{"compound": "SiO2", "space_group": "No. 1", "method": "TM", "unit cell volume [Å³]": 204.1, "number of atoms in the cell": 12, "volume per atom [Å³]": 17.01}
{"compound": "AgVLu", "space_group": "No. 42", "method": "MACE-MPA-0 (machine-learned potential)", "remark": "doubtful: it relaxed to a cell whose proportions differ from the given one's by over 8%", "volume of the unit cell (Z = 4) [Å³]": 240.5}